Simulation summary

Within r2SCAN meta-GGA, MnGa (I4/mmm) is found to have an E_hull of 119 meV atom⁻¹, a cohesive energy of 3.15 eV atom⁻¹, a total DOS at the Fermi energy of 0.63 per eV per atom, a bare electronic specific heat coefficient γ of 2.98 mJ/(mol K²) and a density ρ of 6.55 g cm⁻³.

Ge3Lu5O (#140) was studied in r2SCAN meta-GGA, where its E_hull equals 33 meV atom⁻¹, its cohesive energy equals 5.43 eV atom⁻¹, its total DOS at the Fermi energy equals 0.42 per eV per atom, its bare electronic specific heat coefficient γ equals 9.00 mJ/(mol K²) and its density ρ equals 9.77 g cm⁻³.

Co8RuS8 (#225) was studied in r2SCAN meta-GGA, where its E_hull equals 17 meV atom⁻¹, its cohesive energy equals 4.45 eV atom⁻¹, its total DOS at the Fermi energy equals 0.33 per eV per atom, its bare electronic specific heat coefficient γ equals 13.1 mJ/(mol K²) and its density ρ equals 5.80 g cm⁻³.

Within r²SCAN+rVV10, amorphous Si oxynitride with 48% N (remark: a learned potential made the glass) is found to have a lattice vibrational entropy at 300 K of 1.37 k_B per atom and a zero-point energy of 108 meV atom⁻¹.

Within r²SCAN+rVV10, glassy 53.5ZnO–27.8GeO2–7In2O3–11.8SnO2 (mol%) (remark: a learned potential made the glass) is found to have a lattice vibrational entropy at 300 K of 2.59 k_B per atom and a zero-point energy of 65.9 meV atom⁻¹.

Within r2SCAN meta-GGA, Ag16InSr2 (#160) is found to have an E_hull of 18 meV atom⁻¹, a cohesive energy of 2.85 eV atom⁻¹, a total DOS at the Fermi energy of 0.35 per eV per atom, a bare electronic specific heat coefficient γ of 15.8 mJ/(mol K²) and a density ρ of 8.69 g cm⁻³.

Within r2SCAN meta-GGA, Ca2IrP2Pd (#26) is found to have an E_hull of 58 meV atom⁻¹, a cohesive energy of 4.77 eV atom⁻¹, a total DOS at the Fermi energy of 0.62 per eV per atom, a bare electronic specific heat coefficient γ of 8.76 mJ/(mol K²), a density ρ of 6.22 g cm⁻³ and a spin-orbit-corrected formation energy per atom of -1.069 eV atom⁻¹.

Ge2Ni3Zr (#194) was studied in PBEsol+DMFT, where its Sommerfeld constant equals 9.834 mJ/(mol K²).

Within r2SCAN meta-GGA, fcc B6Fe23 is found to have an E_hull of 33 meV atom⁻¹, a cohesive energy of 5.10 eV atom⁻¹, a total DOS at the Fermi energy of 0.51 per eV per atom, a bare electronic specific heat coefficient γ of 34.8 mJ/(mol K²) and a density ρ of 7.39 g cm⁻³. Experiment gives it a density of 7.38 g/cm³ (cubic).

CuNi14W (#123) was studied in r2SCAN meta-GGA, where its E_hull equals 47 meV atom⁻¹, its cohesive energy equals 4.79 eV atom⁻¹, its total DOS at the Fermi energy equals 1.08 per eV per atom, its bare electronic specific heat coefficient γ equals 40.6 mJ/(mol K²), its density ρ equals 10.22 g cm⁻³ and its spin-orbit-corrected formation energy per atom equals 0.028 eV atom⁻¹.

Within r2SCAN meta-GGA, P12PrRu4 (#204) is found to have an E_hull of 12 meV atom⁻¹, a total DOS at the Fermi energy of 0.25 per eV per atom, a bare electronic specific heat coefficient γ of 10.0 mJ/(mol K²) and a density ρ of 5.77 g cm⁻³.

La6PdRh4 (#121) was studied in r2SCAN meta-GGA, where its E_hull equals 88 meV atom⁻¹, its cohesive energy equals 5.18 eV atom⁻¹, its total DOS at the Fermi energy equals 0.59 per eV per atom, its bare electronic specific heat coefficient γ equals 15.3 mJ/(mol K²) and its density ρ equals 7.97 g cm⁻³.

HfAu2Zn3 (P6/mmm) was studied in r2SCAN meta-GGA, where its E_hull equals 77 meV atom⁻¹, its cohesive energy equals 3.20 eV atom⁻¹, its total DOS at the Fermi energy equals 0.31 per eV per atom, its bare electronic specific heat coefficient γ equals 4.38 mJ/(mol K²), its density ρ equals 12.78 g cm⁻³ and its spin-orbit-corrected formation energy per atom equals -0.283 eV atom⁻¹.

IrLu2Ni3 (#166) was studied in PBEsol+DMFT, where its Sommerfeld constant equals 17.724 mJ/(mol K²).

Within r²SCAN+rVV10, amorphous Hf78Si22 oxide (remark: a learned potential made the glass) is found to have a lattice vibrational entropy at 300 K of 2.29 k_B per atom and a zero-point energy of 75.4 meV atom⁻¹.

Within r2SCAN meta-GGA, Ag3SnP7 (P21/m) is found to have a C_v(50 K) of 72 J/(mol K), a C_v(100 K) of 138 J/(mol K), a C_v(200 K) of 211 J/(mol K), a C_v(298 K) of 241 J/(mol K), a C_v(600 K) of 265 J/(mol K) and a C_v(1000 K) of 271 J/(mol K).

Within PBEsol, harmonic, at constant volume, InTi (#123) is found to have a PBEsol harmonic phonon heat capacity C_V at 298 K of 47.2 J/(mol K).

Cr3S4 (#148) (at 4 GPa) was studied in PBEsol+DMFT, where its Sommerfeld constant equals 13.804 mJ/(mol K²).

Within r2SCAN meta-GGA, GeSiTi (#15) is found to have an E_hull of 96 meV atom⁻¹, a cohesive energy of 4.85 eV atom⁻¹, a total DOS at the Fermi energy of 0.36 per eV per atom, a bare electronic specific heat coefficient γ of 2.55 mJ/(mol K²) and a density ρ of 5.52 g cm⁻³.

Within r2SCAN meta-GGA, HgIn (#166) is found to have an E_hull of 0.0 meV atom⁻¹, a cohesive energy of 1.45 eV atom⁻¹, a total DOS at the Fermi energy of 0.43 per eV per atom, a bare electronic specific heat coefficient γ of 2.02 mJ/(mol K²), a density ρ of 10.16 g cm⁻³ and a spin-orbit-corrected formation energy per atom of -0.043 eV atom⁻¹.

CaCo2Sn2(100) surface (#139) (4.2 Å film) was studied in PBEsol+DMFT, where its Sommerfeld constant equals 59.70 mJ/(mol K²).

Within r2SCAN meta-GGA, La4AgAl (P21/m) is found to have an E_hull of 35 meV atom⁻¹, a cohesive energy of 3.92 eV atom⁻¹, a total DOS at the Fermi energy of 1.13 per eV per atom, a bare electronic specific heat coefficient γ of 15.90 mJ/(mol K²) and a density ρ of 6.23 g cm⁻³.

Within r2SCAN meta-GGA, Mg2Pt3Ge2 (R3m) is found to have an E_hull of 118 meV atom⁻¹, a cohesive energy of 4.63 eV atom⁻¹, a total DOS at the Fermi energy of 0.61 per eV per atom, a bare electronic specific heat coefficient γ of 10.15 mJ/(mol K²), a density ρ of 11.13 g cm⁻³ and a spin-orbit-corrected formation energy per atom of -0.566 eV atom⁻¹.

HfTiSe3Te (P3m1) was studied in PBEsol+DMFT, where its Sommerfeld constant equals 4.998 mJ/(mol K²).

Ag5NiPt4 (#47) was studied in PBEsol+DMFT, where its Sommerfeld constant equals 20.41 mJ/(mol K²).

Within r2SCAN meta-GGA, Y2FeSi (Amm2) is found to have an E_hull of 100 meV atom⁻¹, a cohesive energy of 4.82 eV atom⁻¹, a total DOS at the Fermi energy of 0.17 per eV per atom, a bare electronic specific heat coefficient γ of 1.64 mJ/(mol K²) and a density ρ of 4.87 g cm⁻³.

Within a learned potential, harmonic, on a structure that the potential relaxed and DFT didn't, LaNbNiO6Pb (#2) is found to have an upper-to-lower edge frequency ratio of the lowest phonon band gap (machine-learning potential, 1 if no gap) of 1.06, a vibrational zero-point energy calculated with a machine learning force field of 56.1 meV atom⁻¹ and a vibrational entropy at 298 K from a machine-learning potential of 245 J/(mol K).

Be4CdTe5 (#119) was studied in r²SCAN+rVV10, harmonic, at constant volume, where its r2SCAN harmonic phonon heat capacity at 298 K equals 215 J/(mol K).

AlCo2Si (#225) was studied in PBEsol+DMFT, where its Sommerfeld constant equals 22.068 mJ/(mol K²).

Within r²SCAN+rVV10, AgPo2Sc (#164) is found to have a C_v(50 K) of 59.6 J/(mol K), a C_v(100 K) of 84.4 J/(mol K), a C_v(200 K) of 95.2 J/(mol K), a C_v(298 K) of 97.6 J/(mol K), a C_v(600 K) of 99.2 J/(mol K) and a C_v(1000 K) of 99.6 J/(mol K).

Ni6Pd3Pt (#6) (Pm order with 18% unlike pairs) was studied in PBEsol+DMFT (remark: doubtful: differences from other cells or methods may come from unequal k-meshes, smearings or other settings), where its Sommerfeld constant equals 167.4 mJ/(mol K²).

MgHf2Ti2 (Cmmm) was studied in r2SCAN meta-GGA, where its E_hull equals 79 meV atom⁻¹, its cohesive energy equals 4.69 eV atom⁻¹, its total DOS at the Fermi energy equals 0.87 per eV per atom, its bare electronic specific heat coefficient γ equals 10.20 mJ/(mol K²), its density ρ equals 7.87 g cm⁻³ and its spin-orbit-corrected formation energy per atom equals 0.065 eV atom⁻¹.